Q: What does GGA-PBEsol give for Ba₂Cu₂PSb (P6̄m2, no. 187)?
A: The unit cell volume is 153.2 Å³ and the number of formula units Z is 1.

Task: estimate the MACE-MPA-0 (machine-learned potential) result for TaNbCN (R3m).
Answer: unit cell volume (hexagonal axes) 133.9 Å³ and number of atoms in the cell 12

Q: What does r2SCAN+U give for scheelite-type CaMoO₄ (I4₁/a, no. 88)?
A: The unit cell volume (24 atoms) is 310.8 Å³.

Q: What does r2SCAN+U give for Ni₂O₃ (C2/m, no. 12)?
A: The unit cell volume is 198.2 Å³, the number of formula units Z is 4 and the volume per atom is 9.910 Å³.